Simulation summary

With r2SCAN meta-GGA, we obtain for SnSrBaO₄ (Cmcm) (remark: has imaginary modes; without LO-TO splitting) a top zone-centre optical mode of 752 1/cm.
Calculations on CaH2P4O12 (P21/c) with r2SCAN meta-GGA (remark: without LO-TO splitting) yield a top zone-centre optical mode of 2866 1/cm.
Calculations on FeRb₂F₅ (Pnma) with r2SCAN+U (remark: without LO-TO splitting) yield a top zone-centre optical mode of 557 1/cm.
Calculations on VCuO₄ (Imma) with r2SCAN+rVV10 (remark: without LO-TO splitting) yield a top zone-centre optical mode of 909 1/cm.
With HSE06 hybrid DFT, we obtain for AlHfMg₂ (P4/mmm) (remark: without LO-TO splitting) a top zone-centre optical mode of 307 1/cm.
Calculations on YMg₄Sr₃ (P4/mmm) with SevenNet-l3i5 (machine-learned potential) (remark: without LO-TO splitting) yield a top zone-centre optical mode of 165 1/cm.
With SevenNet-l3i5 (machine-learned potential), we obtain for CuNiZrSi₂ (I4̄m2) (+2.4% uniaxial strain parallel to [100]) (remark: without LO-TO splitting) a top zone-centre optical mode of 495 1/cm.
With HSE06 hybrid DFT, we obtain for Al₅CuAg₄ (P6̄m2) (remark: without LO-TO splitting) a top zone-centre optical mode of 283 1/cm.
Calculations on Zn₂KBSe₃Cl₂ (R32) with DFT (PBEsol) (remark: without LO-TO splitting) yield a top zone-centre optical mode of 748 1/cm.
Calculations on H₅O₇InP₂ (P6₃mc) with r2SCAN+rVV10 (remark: has imaginary modes; without LO-TO splitting) yield a top zone-centre optical mode of 3386 1/cm.
With PET-OMAD-S (machine-learned potential), we obtain for CdMgK₂Sb₂ (P4̄m2) (remark: without LO-TO splitting) a top zone-centre optical mode of 235 1/cm.
Calculations on GaNiPdTi (F4̄3m) with DFT (PBEsol) (remark: without LO-TO splitting) yield a top zone-centre optical mode of 227 1/cm.
Calculations on Au₂NaPSe₄ (I222) (P = 1.5 GPa) with DFT (PBEsol) (remark: without LO-TO splitting) yield a top zone-centre optical mode of 415 1/cm.
Calculations on In₈CoY₂ (P4/mmm) with r2SCAN meta-GGA (remark: without LO-TO splitting) yield a top zone-centre optical mode of 194 1/cm.
With r2SCAN+rVV10, we obtain for Na2TeBr6 (R-3) (remark: without LO-TO splitting) a top zone-centre optical mode of 203 1/cm.
With r2SCAN meta-GGA, we obtain for niobium diantimonide (NbSb₂) (C2/m) (remark: without LO-TO splitting) a top zone-centre optical mode of 245 1/cm.
With r2SCAN+D3(BJ), we obtain for InRbC₂O₆ (R3̄) (remark: without LO-TO splitting) a top zone-centre optical mode of 1418 1/cm.
Calculations on Zn₂AgNiSr (Cmcm) with r2SCAN meta-GGA (remark: without LO-TO splitting) yield a top zone-centre optical mode of 217 1/cm.
With r2SCAN meta-GGA, we obtain for stannite Cu2MnSnSe4 (I-42m) (remark: without LO-TO splitting) a top zone-centre optical mode of 227 1/cm.
With PET-MAD-S 1.6 (machine-learned potential), we obtain for AuCuPd₂Sc₂ (Amm2) (at the lattice parameters of Sc₂Pd₂AgAu) (remark: without LO-TO splitting) a top zone-centre optical mode of 231 1/cm.
With SOGGA, we obtain for CaMgZn2Al (I-4m2) (+0.75% biaxial strain in the (001) plane) (remark: without LO-TO splitting) a top zone-centre optical mode of 277 1/cm.
Calculations on Al₂NiLu (Cmcm) with r2SCAN meta-GGA (remark: without LO-TO splitting) yield a top zone-centre optical mode of 371 1/cm.
Calculations on InAuCo₂ (P4/mmm) with DFT (PBEsol) (remark: without LO-TO splitting) yield a top zone-centre optical mode of 239 1/cm.
With r2SCAN+U, we obtain for MnCs₂F₅ (P4/mmm) (remark: without LO-TO splitting) a top zone-centre optical mode of 555 1/cm.